DFT results

barium rhodium tin arsenide (BaRh<sub>2</sub>SnAs) (I4mm, no. 107) was studied in r2SCAN meta-GGA, where its N(E<sub>F</sub>) with SOC equals 0.44 per eV per atom.
Within r2SCAN+rVV10, BaCeAg2Br8 (P-1) is found to have a barycentre of the filled part of the Ce 4f band referenced to the valence band edge E<sub>v</sub> of -1.60 eV, a per-atom electron population of the occupied Br(4p) states of 5.4 and a barycentre of the filled part of the Br 4p band referenced to the valence band edge E<sub>v</sub> of -2.33 eV.
Fe2Ni (Immm) was studied in DFT (PBEsol), where its theoretical band gap equals 0.00 eV.
Within r2SCAN meta-GGA, EuHP<sub>4</sub>O<sub>12</sub> (P-1, no. 2) is found to have an E<sub>f</sub> of -2.40 eV atom⁻¹.
Within DD-RSH-CAM, Mg<sub>In</sub> in pyrochlore In<sub>2</sub>Ge<sub>2</sub>O<sub>7</sub> (remark: further charges may be stable) is found to have a (0/−) thermodynamic transition level above the valence band edge of 1.62 eV and a (0/−) thermodynamic transition level below the conduction band edge of 2.53 eV.
Within DFT (PBEsol), calcium lead tin telluride (CaPb<sub>2</sub>SnTe<sub>4</sub>) (P4/mmm, no. 123) (+2.4% biaxial strain parallel to (001), zero out-of-plane strain) (remark: without LO-TO splitting) is found to have a top zone-centre optical mode of 150 cm⁻¹.
Within r2SCAN with HSE06 band edges, Hf<sub>As</sub> in HfAs<sub>2</sub>O<sub>7</sub> (P2<sub>1</sub>/c, no. 14) (atomic position 4e: 0.28, 0.69, 0.57) is found to have a zero-phonon line for electron capture in charge state 0 of 4.46 eV, a relaxation energy E<sub>rel</sub> (electron capture, initial charge 0) of 1.38 eV, a ⟨ħω⟩ (e⁻ capture, initial q = 0) of 57 meV, a Huang–Rhys factor S (lower bound, electron capture, q = 0) of 24.2, a classical energy barrier to non-radiative electron capture by the defect in charge state 0 of 1.71 eV and a peak photon energy emitted if electron capture by the 0 charge state is radiative of 3.07 eV.
Within HSE06 hybrid DFT, FrRbK<sub>2</sub>OCl<sub>2</sub> (I4mm, no. 107) is found to have a theoretical band gap of 2.18 eV.